Calculated properties

Sc6FeAg2 (space group Amm2) by r2SCAN → hull distance 78 meV atom⁻¹, cohesion energy 3.92 eV atom⁻¹, D(E_F) 0.95 per eV per atom, unrenormalized Sommerfeld coefficient γ_0 20.07 mJ/(mol K²), volumetric mass density 4.71 g/cm³
BaMgZn (space group C2/m, monoclinic) by r2SCAN → hull distance 30 meV atom⁻¹, cohesion energy 1.87 eV atom⁻¹, D(E_F) 0.84 per eV per atom, unrenormalized Sommerfeld coefficient γ_0 5.94 mJ/(mol K²), volumetric mass density 3.92 g/cm³